Compound; Space group; System; Functional; Result
AlBa₂SbO₆; Fm3̄m; -; PET-OMAD-S (machine-learned potential); "lowest optical phonon at the zone centre (negative if imaginary) 134.8 cm⁻¹; mean lattice thermal conductivity at 300 K 7.592 W/(m K); mean lattice thermal conductivity at 300 K with a single isotope of each element 7.625 W/(m K)"
In2Al2PSb3; R3m; -1% biaxial strain in the (0001) plane; r²SCAN; lowest optical phonon at the zone centre (negative if imaginary) 29.73 cm⁻¹
cubic dimagnesium silicide; -; +3% biaxial strain in the (110) plane; r²SCAN; lowest optical phonon at the zone centre (negative if imaginary) 236.8 cm⁻¹
Rb₂KCsTe₂; P3̄m1; -; PBEsol; "lowest optical phonon at the zone centre (negative if imaginary) 40.28 cm⁻¹; mean electronic relative permittivity 4.568; long-wavelength refractive index (mean over directions) 2.137"